DFT results

## orthorhombic EuCm3V4O16 (C222)
DFT-r2SCAN results
formation energy relative to the convex hull: 0.0 meV atom⁻¹
cohesive energy: 6.36 eV per atom
density: 6.61 g/cc
net magnetic moment: 13 μB per formula unit
formation energy E_f calculated with spin–orbit coupling (SOC): -3.118 eV per atom